{"compound": "Al4PAs2Sb", "space_group": "R3m, no. 160", "method": "DFT (LDA)", "cell volume V (hexagonal axes) [Å³]": 555.4, "number of formula units Z": 3}
{"compound": "AlCoNi2Li4O8", "space_group": "P-1, no. 2", "method": "DFT (r2SCAN)", "cell volume V (Z = 1) [Å³]": 130.7}